MACE-MPA-0 (machine-learned potential) run on TiNbV2Pd12 (I4/mmm) finished: volume = 15.2 Å³ per atom
r2SCAN run on Au1 Ge1 La4 O1 (Cmcm) finished: formation energy = -1.41 eV per atom
r2SCAN run on Ni-Ru-Rh compound NiRuRh6 (P4/mmm) finished: shear modulus = 159 GPa, Young's modulus = 400 GPa, Poisson ratio = 0.26, density = 12.1 g/cm³, hydrostatic bulk modulus = 274 GPa, universal anisotropy index = 0.32
r²SCAN + SOC run on Pt-V-Al compound Pt2VAl (P4/mmm) finished: orbital moments (spins along c, V) = -0.014 μB, orbital moments (spins along a, V) = 0.034 μB